Computed values

r²SCAN+SOC predicts that Na2 Rb2 S1 Te1 (P4mm) has a valence-band spin splitting of 0.00 meV and an energy separation of the spin-split conduction bands of 0.00 meV.

r²SCAN+SOC gives As1 Hf1 Na1 O5 (C2/c) a valence-band spin splitting of 0.00 meV, a linear spin-splitting coefficient for holes of 0.00 eV Å, an energy separation of the spin-split conduction bands of 0.00 meV and a conduction-band spin-splitting coefficient α of 0.00 eV Å.

r²SCAN+SOC predicts that Y2(SO4)3 (Pbcn) has a valence-band spin splitting of 0.00 meV, a linear spin-splitting coefficient for holes of 0.00 eV Å, an energy separation of the spin-split conduction bands of 0.00 meV and a conduction-band spin-splitting coefficient α of 0.00 eV Å.

r²SCAN+SOC predicts that the lithium silver rhodium chloride Li2AgRhCl6 (R3) has a valence-band spin splitting of 70 meV and an energy separation of the spin-split conduction bands of 1 meV.